Computed values

- TiRhIn (P-62m, hexagonal): r2SCAN E_f -0.55 eV/atom
- Cs3NdSm2Te6 (C2/m, monoclinic): r²SCAN+rVV10 effective mass of electrons 0.47 mₑ
- Ag3NiF6 (P2_1/c, monoclinic): r²SCAN+U Ag 4d orbital occupancy per atom 9.7, occupied Ag 4d band center relative to the valence band maximum -1.31 eV, Ni 3d orbital occupancy per atom 8.1, occupied Ni 3d band center relative to the valence band maximum -2.54 eV, F 2p orbital occupancy per atom 5.7, occupied F 2p band center relative to the valence band maximum -3.89 eV
- Mg3WN4 (Pmn21): r²SCAN+rVV10 crystal density 5.09 g/cc, ΔE vs. competing phases -130 meV atom⁻¹, cohesive energy per atom 5.23 eV/atom
- CeRhAs (Pnma, orthorhombic): r2SCAN Ce 5d orbital occupancy per atom 2.3, occupied Ce 5d band center relative to the valence band maximum -2.78 eV, Ce 4f orbital occupancy per atom 1.1, occupied Ce 4f band center relative to the valence band maximum -0.86 eV, Rh 4d orbital occupancy per atom 8.3, occupied Rh 4d band center relative to the valence band maximum -2.58 eV
- WMoSe4 (P-3m1, trigonal), (0001) slab, terminated by Se over W, Se, Se and Mo, from the bulk band edges: HSE06 surface electron affinity χ 3.86 eV
- La3Sb2Se (Immm, orthorhombic): r²SCAN+rVV10 imaginary dielectric function ε2 (interband only) at 3 eV 9.7, imaginary dielectric function ε2 (interband only) at 5 eV 7.4
- Y4GaCTe (Cmcm): r2SCAN reflectivity (450 nm) 37 %, reflectivity (550 nm) 42 %, reflectivity (633 nm) 48 %, reflectivity (650 nm) 47 %
- Pt4GeTe5 (R-3m, rhombohedral): r2SCAN density of states within about 0.2 eV of the Fermi energy 0.419 states/eV per atom, Voigt–Reuss–Hill shear modulus 43.57 GPa, isotropic Young's modulus in the Voigt–Reuss–Hill (VRH) scheme 114.9 GPa, C11 162.9 GPa, C12 66.78 GPa, C13 88.45 GPa
- In5GaS8 (I-4, tetragonal), for T = 300 K: r2SCAN wavenumber below which modes carry 50% of the heat in a polycrystal with 100 nm grains 38 cm-1, wavenumber below which modes carry 90% of the heat in a polycrystal with 100 nm grains 140 cm-1
- ScAgGa6 (Cmmm, orthorhombic): r2SCAN CIE L* 90, colour parameter a* 0.00, b* 2, CIELAB chroma C* 2
- Cs3KBi2O5 (Cm, monoclinic): r²SCAN+rVV10 hole mass along an axis tilted 11° from [10−1] 5.7 mₑ, mh* along b 8.2 mₑ, effective mass of holes at 25° to the ab-plane normal 10 mₑ
- Sc3Ir6Si5 (Pmmn, orthorhombic), Ir-193 Moessbauer spectrometry: r2SCAN mean isomer shift δ with respect to metallic iridium 0.11 mm/s
- LaPd2Si2 (I4/mmm, tetragonal): r2SCAN intraband plasma frequency Ωp 5.2 eV, RMS Fermi speed 0.66 ×10⁶ m/s, spin-summed density of states at the Fermi energy 0.44 per eV per atom, electron-phonon coupling parameter λep 0.41, electron–phonon transport coupling constant λtr 0.43, phonon energy at which the cumulative transport electron-phonon coupling reaches half its total 12 meV
- Cu2ZnSnSe3S (P1), Sb on Sn's site: HSE06 (+/0) donor level above the valence band 0.51 eV, (+/0) donor level below the conduction band 0.40 eV
- Rb8Sr6Lu6SnTe7O42 (R-3, rhombohedral): r²SCAN, quasi-harmonic to first order r2SCAN-calculated average linear thermal expansivity at T = 300 K 8.2 ×10⁻⁶ K⁻¹, mean linear CTE (300–1000 K, r2SCAN) 9.5 ×10⁻⁶ K⁻¹, r2SCAN Grüneisen parameter γ at 300 K 1.43, thermal pressure coefficient αK_T at 300 K calculated with r²SCAN 3.46 MPa/K